* AlHSe [No. 131], temperature: 300, grain: 20, mass of: Al, mass: 9.0: Boltzmann equation in the hybrid HSE06, with Al's mass set to 9 off-diagonal share of the phonon thermal conductivity at 300 K in an HSE06 BTE calculation with the mass of one atomic species changed 0.94 %, four-phonon scattering fraction for heat-carrying phonons at 300 K (BTE, HSE06, one element's mass changed) 5.9 %, phonon mean free path at 50% cumulative lattice thermal conductivity at 300 K (BTE, HSE06, one element's mass changed) 71.5 nm, a-axis lattice thermal conductivity at 300 K (BTE, HSE06, atomic mass of one element modified) 30.07 W/m-K, HSE06 phonon thermal conductivity in the b direction at 300 K from Boltzmann transport theory with one element's mass artificially altered 30.07 W/m-K, κph parallel to c at 300 K from the Peierls–Boltzmann equation at the HSE06 level, with one element assigned a different mass 17.48 W/m-K